{"formula": "crystalline Hf3ZrC4 on amorphous Al2O3 with 7 O/nm² between them", "xc": "r²SCAN with HSE06 band edges", "remark": "a learned potential made the glass; doubtful", "p-type Schottky barrier [eV]": 4.284}
{"formula": "interface between largely disordered TlW and a-ZrO2, interfacial oxygen 4.5 nm⁻²", "xc": "r²SCAN with HSE06 band edges", "remark": "a learned potential made the glass; doubtful", "p-type Schottky barrier [eV]": 3.524}
{"formula": "interface between Au3Be and a-ZrO2", "xc": "r²SCAN with HSE06 band edges", "remark": "a learned potential made the glass; doubtful", "p-type Schottky barrier [eV]": 3.775}
{"formula": "interface between crystalline Hf3TiC4 and a-ZrO2, interfacial oxygen 7 nm⁻²", "xc": "r²SCAN with HSE06 band edges", "remark": "a learned potential made the glass; doubtful", "p-type Schottky barrier [eV]": 4.143}